{"compound": "strontium tungstate", "space_group": "No. 166", "method": "PBEsol+U", "conventional cell volume (hexagonal axes, 18 atoms) [Å³]": 215.4, "volume per atom [Å³]": 11.97}
{"compound": "Ag5RhPt2", "space_group": "No. 156", "method": "MACE-MPA-0 (machine-learned potential)", "cell volume V [Å³]": 134.2, "number of atoms in the cell": 8}
{"compound": "barium hexafluorohafnate", "space_group": "No. 148", "method": "r2SCAN", "unit cell volume (hexagonal axes, Z = 3) [Å³]": 355.9}
{"compound": "WAlS4", "space_group": "No. 65", "method": "r2SCAN", "conventional cell volume (Z = 2) [Å³]": 228.5}
{"compound": "FeRuAl2", "space_group": "No. 123", "method": "PBEsol", "conventional cell volume (Z = 1) [Å³]": 50.13}
{"compound": "FeRuSi", "space_group": "No. 156", "method": "r2SCAN+rVV10", "volume of the unit cell (Z = 2) [Å³]": 71.70}
{"compound": "Zr6FeHg5", "space_group": "Immm", "method": "PET-OMat-S (machine-learned potential)", "cell volume V [Å³]": 505.4, "number of atoms in the cell": 24}
{"compound": "Zr3O", "space_group": "No. 182", "method": "r2SCAN", "volume of the unit cell [Å³]": 143.8, "number of atoms in the cell": 8, "volume per atom [Å³]": 17.97}
{"compound": "RuSi4P4", "space_group": "No. 1", "method": "SOGGA11", "unit cell volume (Z = 1) [Å³]": 149.2}
{"compound": "B1 strontium telluride", "method": "PBEsol", "cell volume V (8 atoms) [Å³]": 289.5}
{"compound": "PtTa2S2Se4", "space_group": "No. 156", "method": "r2SCAN+D3(BJ)", "cell volume V [Å³]": 194.8, "number of formula units Z": 1}
{"compound": "Zr2ZnAl", "space_group": "No. 47", "method": "r2SCAN", "unit cell volume [Å³]": 75.13, "number of atoms in the cell": 4}
{"compound": "PaMn2GaGe", "space_group": "I4mm", "method": "r2SCAN", "unit cell volume (Z = 2) [Å³]": 178.2}
{"compound": "AgIn2I3", "space_group": "No. 62", "method": "r2SCAN+rVV10", "unit cell volume (Z = 4) [Å³]": 877.4}
{"compound": "Na2CdO2", "space_group": "Pccn", "method": "r2SCAN", "unit-cell volume (20 atoms) [Å³]": 303.2}
{"compound": "Y2Mn2ReNiSi4", "space_group": "No. 82", "method": "SevenNet-l3i5 (machine-learned potential)", "cell volume V [Å³]": 642.9, "number of formula units Z": 4}